DFT results

formula & space group & system & theory & result \\
\hline
orthorhombic Na$_{2}$ZnSi$_{2}$O$_{6}$ & Fdd2 & n-type carriers & r2SCAN with spin–orbit coupling & S (600 K, doping 1e+18 cm⁻³) -488 uV/K; S (600 K, doping 1e+19 cm⁻³) -293 uV/K; S (600 K, doping 1e+20 cm⁻³) -120 uV/K \\
rhombohedral Pd$_{3}$Sb$_{2}$Sn$_{3}$ & R$\bar{3}$m & - & HSE06 & formation energy from the elements -0.16 eV atom⁻¹ \\